Computed values

With rVV10, we obtain for hexagonal B₂NP (P6̄m2, no. 187) a unit cell volume (Z = 1) of 50.86 Å³.

With r2SCAN, we obtain for rhombohedral Nb₃W₂C₅ (R3̄m, no. 166) a unit-cell volume (hexagonal axes) of 327.2 Å³ and a number of atoms in the cell of 30.

Calculations on Ga4N3Sb (P3m1) with r2SCAN+rVV10 yield a unit cell volume (Z = 1) of 122.0 Å³.

With r2SCAN, we obtain for monoclinic Al₈AuPd₇ (Cm, no. 8) a volume of the unit cell of 496.4 Å³ and a number of formula units Z of 2.

With r2SCAN, we obtain for hexagonal Rh₃Zr (P6₃/mmc, no. 194) a volume of the conventional unit cell of 122.1 Å³ and a number of formula units Z of 2.

Calculations on Ni3(BO3)2 (Pnnm) with PBE0 yield a unit cell volume (Z = 2) of 200.0 Å³ and a volume per atom of 9.090 Å³.

With r2SCAN+rVV10, we obtain for cubic Cu₃Sb (Fm3̄m, no. 225) a cell volume of 231.5 Å³ and a number of formula units Z of 4.

Calculations on monoclinic Al₄CdSe₇ (C2/c, no. 15) with r2SCAN yield a cell volume V (Z = 4) of 1268 Å³.

Calculations on Tm(SeO3)Cl (Pnma) with r2SCAN yield a conventional cell volume of 428.2 Å³ and a number of formula units Z of 4.

With SevenNet-l3i5 (machine-learned potential), we obtain for monoclinic FeMn₃F₈ (P2/m, no. 10) a unit cell volume (Z = 1) of 162.4 Å³.

With r2SCAN+SOC, we obtain for tetragonal ZnRuHf₂ (P4/mmm, no. 123) a volume of the conventional unit cell of 69.12 Å³ and a number of formula units Z of 1.

With r2SCAN, we obtain for Al2AsBi (R3m) a unit cell volume (hexagonal axes) of 327.5 Å³, a number of formula units Z of 3 and a volume per atom of 27.29 Å³.